{"formula": "Ti3CrCo4Si4(011) surface", "sg": "Pmc2_1", "xc": "r²SCAN", "E_surf [J m⁻²]": 2.3}
{"formula": "NaPrFeAlO6(112) surface", "sg": "P2_1/m", "xc": "r²SCAN", "E_surf [J m⁻²]": 1.4}
{"formula": "Ca2NI(10-17) surface", "sg": "R-3m", "xc": "r²SCAN+rVV10", "E_surf [J m⁻²]": 0.5}
{"formula": "Fe2CoNi4", "sg": "I4/mmm", "case": "(110) surface, 8.7 Å film", "xc": "MEAM (force field)", "E_surf [J m⁻²]": 2.1}
{"formula": "KLi2(OH)3", "sg": "P21/m", "case": "(001) surface, ending in H over O", "xc": "r²SCAN+rVV10", "E_surf [J m⁻²]": 0.3}
{"formula": "Ca2Bi2O7", "sg": "Imma", "case": "(112) surface", "xc": "r²SCAN", "remark": "may be polar", "E_surf [J m⁻²]": 1.0}
{"formula": "CrB2", "sg": "P63/mmc", "case": "(11-21) surface, no spin", "xc": "r²SCAN", "E_surf [J m⁻²]": 3.0}
{"formula": "CuMgCdInSe4(102) surface", "sg": "I-4", "xc": "r²SCAN+rVV10", "E_surf [J m⁻²]": 0.6}
{"formula": "hexagonal ZrO(10-10) surface", "case": "film 16.7 angstroms in thickness", "xc": "GGA-PBEsol", "E_surf [J m⁻²]": 2.4}
{"formula": "Y5Al4(100) surface", "sg": "C2/m", "case": "terminated by Y over Al", "xc": "r²SCAN", "E_surf [J m⁻²]": 1.1}
{"formula": "NaSrCu2Sb2(10-12) surface", "sg": "P-3m1", "xc": "r²SCAN+rVV10", "remark": "perhaps lowered by a distortion", "E_surf [J m⁻²]": 0.6}
{"formula": "Li24CuZn7P4(02-21) surface", "sg": "P3m1", "xc": "r²SCAN", "E_surf [J m⁻²]": 0.7}